Calculated properties

compound; space group; theory; remark; result
Al₂In₃P₂Sb₃; R3m, No. 160; SOGGA; -; "conventional cell volume (hexagonal axes) 850.9 Å³; number of formula units Z 3"
Cu₂SrBa₃As₂O₂; Pm, No. 6; DFT-PBEsol; -; "conventional cell volume (10 atoms) 229.9 Å³; volume per atom 22.99 Å³"
BaMg2Bi2; Fddd; r2SCAN+rVV10; -; conventional cell volume (40 atoms) 1386 Å³
NiCoFe; I4mm, No. 107; EAM (force field); -; conventional cell volume (6 atoms) 67.22 Å³
In₃O₄Br; P4/mmm, No. 123; DFT-PBEsol; -; "conventional cell volume (8 atoms) 125.7 Å³; volume per atom 15.72 Å³"
Mn₃V₆TiHf₂; Immm, No. 71; r2SCAN+rVV10; -; conventional cell volume (Z = 2) 334.1 Å³
CaRaSe₂; R-3m, No. 166; DFT-PBEsol; -; "conventional cell volume (hexagonal axes, Z = 3) 376.8 Å³; volume per atom 31.40 Å³"
GaScN₂; P4/mmm, No. 123; LAK; -; "conventional cell volume 43.28 Å³; number of formula units Z 1"
scheelite-type VYO₄; I4₁/a, No. 88; DFT (r2SCAN); -; conventional cell volume (24 atoms) 283.9 Å³
In6N5As; P31m; GFN1-xTB (tight binding); -; "conventional cell volume 221.4 Å³; number of atoms in the cell 12"
La₂OS₂; P2₁/c, No. 14; DFT (r2SCAN); -; "conventional cell volume 455.8 Å³; number of formula units Z 4"
GeTa₂O₇; Cc, No. 9; DFT-PBE; -; conventional cell volume (40 atoms) 515.6 Å³
NiBa₂Ge₂P₅; P1, No. 1; DFT (r2SCAN); -; "conventional cell volume (Z = 8) 1882 Å³; volume per atom 23.52 Å³"
Ag₆SiGeTe₈; Pm, No. 6; DFT-PBEsol; -; "conventional cell volume 473.9 Å³; number of formula units Z 1"
zinc blende HgTe; -; WC; -; "conventional cell volume 278.6 Å³; number of atoms in the cell 8"
C₂H₄O₃Se; P-1, No. 2; r2SCAN+rVV10; -; "conventional cell volume 206.2 Å³; number of formula units Z 2"
Pt₄BaB; P6/mmm, No. 191; DFT (r2SCAN); -; "conventional cell volume 208.4 Å³; number of atoms in the cell 12"
Au₇Pd₃; P-6, No. 174; DFT (r2SCAN); -; "conventional cell volume (Z = 7) 1172 Å³; volume per atom 16.74 Å³"
chalcopyrite AlCuSe₂; -; MS-B86bl; -; "conventional cell volume 350.4 Å³; number of atoms in the cell 16; volume per atom 21.90 Å³"
Pb₂CGe; P3m1, No. 156; MACE-MPA-0 (machine-learned potential); -; conventional cell volume (16 atoms) 399.9 Å³
NiPt₂Co₃Mo₂; I-4m2, No. 119; DFT (r2SCAN); doubtful; conventional cell volume (16 atoms) 208.1 Å³
Co₂YSb₂; I4/mmm, No. 139; PET-OMat-S (machine-learned potential); -; "conventional cell volume (10 atoms) 194.9 Å³; volume per atom 19.49 Å³"
AgLi₃; Fm-3m, No. 225; PET-OMAD-S (machine-learned potential); -; "conventional cell volume 259.9 Å³; number of atoms in the cell 16; volume per atom 16.24 Å³"
InGaTeS2; Cmc21; r2SCAN+rVV10; -; "conventional cell volume 508.8 Å³; number of atoms in the cell 20; volume per atom 25.44 Å³"